Crystal; Space group; System; Functional; Theoretical band gap [eV]
Ta5NbMo6; Immm; (001) surface, 6.8 Å film; HSE06 hybrid DFT; 0.0
C12H12N2O5S; P-1; -; HSE06 hybrid DFT; 2.5
IrMg2NiO6; P2_1/c; -; r2SCAN meta-GGA; 0.0
LiVCl6; R-3; -; r²SCAN+rVV10; 0.9